LaLuO3 (P3m1, trigonal)
functional: PET-OMat-S (machine-learned potential)
volume of the conventional unit cell (Z = 1): 73.51 Å³
volume per atom: 14.70 Å³

La2PdSe4 (P2_1/c, monoclinic)
functional: r2SCAN+rVV10
volume of the conventional unit cell (Z = 2): 352.5 Å³